crystal  space group  theory  result
BiRe₂O₆  C2/c, No. 15  DFT-r2SCAN  worst-axis ρ_0λ 259 ×10⁻¹⁶ Ω m²
Li₂Cr₃PaN₆  C2/m, No. 12  DFT-r2SCAN  worst-axis ρ_0λ 111 ×10⁻¹⁶ Ω m²; spin polarization of the current 57 %
ScNiAl₂  Cmcm, No. 63  DFT-r2SCAN  worst-axis ρ_0λ 24.9 ×10⁻¹⁶ Ω m²
CaMn₄S₈  R3̄m, No. 166  DFT-r2SCAN  worst-axis ρ_0λ 137 ×10⁻¹⁶ Ω m²; spin polarization of the current 11 %
Ca₂HfPt₄Ge₃  P4̄m2, No. 115  DFT-r2SCAN  worst-axis ρ_0λ 23.4 ×10⁻¹⁶ Ω m²
Sn2AsTe  R-3m  r²SCAN+rVV10  worst-axis ρ_0λ 13.0 ×10⁻¹⁶ Ω m²
LaCuSn  P6₃/mmc, No. 194  DFT-r2SCAN  worst-axis ρ_0λ 139 ×10⁻¹⁶ Ω m²
Ho7Au2Te2  C2/m  DFT-r2SCAN  worst-axis ρ_0λ 179 ×10⁻¹⁶ Ω m²; spin polarization of the current -5 %
Ba₃CuZn₃  C2/m, No. 12  DFT-r2SCAN  worst-axis ρ_0λ 44.1 ×10⁻¹⁶ Ω m²
ThPt₂B₂C  I4/mmm, No. 139  DFT-r2SCAN  worst-axis ρ_0λ 12.7 ×10⁻¹⁶ Ω m²
TmRuB₂  Pnma, No. 62  DFT-r2SCAN  worst-axis ρ_0λ 23.4 ×10⁻¹⁶ Ω m²
La2YBi3  I4/mmm  r²SCAN+rVV10  worst-axis ρ_0λ 147 ×10⁻¹⁶ Ω m²
Ag3CoPd3O8  C2/m  r²SCAN+U  worst-axis ρ_0λ 61.4 ×10⁻¹⁶ Ω m²; spin polarization of the current -4 %
Ti₃Cu₂  I4/mmm, No. 139  DFT-r2SCAN  worst-axis ρ_0λ 17.0 ×10⁻¹⁶ Ω m²
Mg8GaSn2  C2/m  DFT-r2SCAN  worst-axis ρ_0λ 16.0 ×10⁻¹⁶ Ω m²
CaIn₂Bi₃  C2/c, No. 15  r²SCAN+rVV10  worst-axis ρ_0λ 20.4 ×10⁻¹⁶ Ω m²
HoPdGe  Imm2, No. 44  DFT-r2SCAN  worst-axis ρ_0λ 51.6 ×10⁻¹⁶ Ω m²
Ru₂AuGa₃  P4/mmm, No. 123  DFT-r2SCAN  worst-axis ρ_0λ 24.4 ×10⁻¹⁶ Ω m²
Ti₄CoGa  P4/mcc, No. 124  DFT-r2SCAN  worst-axis ρ_0λ 23.9 ×10⁻¹⁶ Ω m²; spin polarization of the current 1 %
Ac₄Bi₂N₂S  C2/m, No. 12  r²SCAN+rVV10  worst-axis ρ_0λ 383 ×10⁻¹⁶ Ω m²
LaMg₇Ag₅  Imm2, No. 44  DFT-r2SCAN  worst-axis ρ_0λ 18.9 ×10⁻¹⁶ Ω m²
TaRu3  Imm2  DFT-r2SCAN  worst-axis ρ_0λ 16.6 ×10⁻¹⁶ Ω m²
Sr₂Rh₅InB₂  P4/mbm, No. 127  DFT-r2SCAN  worst-axis ρ_0λ 20.6 ×10⁻¹⁶ Ω m²
Pt₂B  Fddd, No. 70  DFT-r2SCAN  worst-axis ρ_0λ 13.2 ×10⁻¹⁶ Ω m²
Co₂Ni₂Pt₇  P1̄, No. 2  DFT-r2SCAN  worst-axis ρ_0λ 13.2 ×10⁻¹⁶ Ω m²; spin polarization of the current 36 %
RuAgZn2  P4/mmm  DFT-r2SCAN  worst-axis ρ_0λ 20.8 ×10⁻¹⁶ Ω m²
V₅Ru₂  C2/m, No. 12  DFT-r2SCAN  worst-axis ρ_0λ 10.6 ×10⁻¹⁶ Ω m²
ordered Zr₀.₈Ti₀.₂In  P4/mmm, No. 123  DFT-r2SCAN  worst-axis ρ_0λ 82.0 ×10⁻¹⁶ Ω m²
Ti2MoCo  P4/mmm  DFT-r2SCAN  worst-axis ρ_0λ 10.7 ×10⁻¹⁶ Ω m²; spin polarization of the current -4 %
In₈Sn₂Bi  C2/m, No. 12  DFT-r2SCAN  worst-axis ρ_0λ 16.6 ×10⁻¹⁶ Ω m²
Sr₃Ag₃Zn  C2/m, No. 12  DFT-r2SCAN  worst-axis ρ_0λ 38.2 ×10⁻¹⁶ Ω m²
AgZnAl₂  R3m, No. 160  DFT-r2SCAN  worst-axis ρ_0λ 13.2 ×10⁻¹⁶ Ω m²